{"compound": "rhombohedral Hf2CN", "space_group": "R-3m, No. 166", "method": "r2SCAN", "cell volume (hexagonal axes, Z = 3) [Å³]": 144.7}
{"compound": "tetragonal Sr3AsIBr2", "space_group": "P4/mmm, No. 123", "method": "PET-MAD-S 1.6 (machine-learned potential)", "cell volume [Å³]": 256.1, "number of atoms in the cell": 7, "volume per atom [Å³]": 36.58}
{"compound": "rhombohedral Al6NiSr2O12", "space_group": "R-3, No. 148", "method": "PBE+U", "cell volume (hexagonal axes) [Å³]": 839.2, "number of formula units Z": 3}
{"compound": "HfTi3O8", "space_group": "C222", "method": "PET-MAD-S 1.6 (machine-learned potential)", "cell volume [Å³]": 288.6, "number of formula units Z": 2}
{"compound": "tetragonal SnHfO4", "space_group": "P4/mmm, No. 123", "method": "CHGNet 0.3.0 (machine-learned potential)", "cell volume [Å³]": 66.71, "number of formula units Z": 1}
{"compound": "rhombohedral ordered CdSn0.5Ge0.5O3", "space_group": "R3, No. 146", "method": "LDA", "cell volume (hexagonal axes, 30 atoms) [Å³]": 351.5, "volume per atom [Å³]": 11.72}
{"compound": "orthorhombic Bi2SeS2", "space_group": "Immm, No. 71", "method": "r2SCAN+rVV10", "cell volume (Z = 2) [Å³]": 294.6}
{"compound": "CaZn3O4", "space_group": "Pmm2", "method": "RPBE", "cell volume (8 atoms) [Å³]": 112.1}
{"compound": "monoclinic ordered Cd0.5Hg0.5BiAs", "space_group": "Pm, No. 6", "method": "r2SCAN", "cell volume [Å³]": 164.1, "number of atoms in the cell": 6}
{"compound": "monoclinic GaLi5Ge2O8", "space_group": "Cc, No. 9", "method": "r2SCAN", "cell volume (Z = 4) [Å³]": 672.0, "volume per atom [Å³]": 10.50}
{"compound": "rhombohedral In3BP4", "space_group": "R3m, No. 160", "method": "HSE06", "cell volume (hexagonal axes, Z = 3) [Å³]": 531.7, "volume per atom [Å³]": 22.15}
{"compound": "NiP", "space_group": "Cmc21", "method": "r2SCAN", "cell volume (24 atoms) [Å³]": 293.8}
{"compound": "monoclinic BiInSb2O6", "space_group": "Pc, No. 7", "method": "r2SCAN", "cell volume (20 atoms) [Å³]": 362.8}
{"compound": "Chevrel-phase Mo6HgSe8", "method": "r2SCAN", "cell volume (hexagonal axes, 45 atoms) [Å³]": 968.9, "volume per atom [Å³]": 21.53}
{"compound": "Ta2W4C5N", "space_group": "Cm", "method": "rev-vdW-DF2", "cell volume [Å³]": 256.8, "number of atoms in the cell": 24}
{"compound": "RbLaTl2Br6", "space_group": "R3", "method": "PBEsol", "cell volume (hexagonal axes, Z = 3) [Å³]": 1211}
{"compound": "orthorhombic TlRb3Te4", "space_group": "Immm, No. 71", "method": "r2SCAN+rVV10", "cell volume [Å³]": 727.2, "number of formula units Z": 2}
{"compound": "orthorhombic Rh3BaSi6", "space_group": "Cmcm, No. 63", "method": "r2SCAN", "cell volume (Z = 4) [Å³]": 700.0, "volume per atom [Å³]": 17.50}
{"compound": "monoclinic Fe3CaSi4O12", "space_group": "C2, No. 5", "method": "r2SCAN+U", "cell volume (Z = 2) [Å³]": 447.6, "volume per atom [Å³]": 11.19}
{"compound": "cubic La4Sb3As", "space_group": "Pm-3m, No. 221", "method": "r2SCAN+rVV10", "cell volume [Å³]": 268.4, "number of formula units Z": 1}
{"compound": "trigonal Ga3InN4", "space_group": "P3m1, No. 156", "method": "PBEsol", "cell volume [Å³]": 98.81, "number of formula units Z": 1}
{"compound": "In2B2Al3As7", "space_group": "R3m", "method": "r2SCAN", "cell volume (hexagonal axes, Z = 3) [Å³]": 918.1}
{"compound": "orthorhombic Ir3MoTi2Hf2", "space_group": "F222, No. 22", "method": "r2SCAN", "cell volume (32 atoms) [Å³]": 518.5, "volume per atom [Å³]": 16.20}
{"compound": "tetragonal Fe2CdSiP", "space_group": "I4mm, No. 107", "method": "vdW-DF2", "cell volume [Å³]": 150.3, "number of atoms in the cell": 10}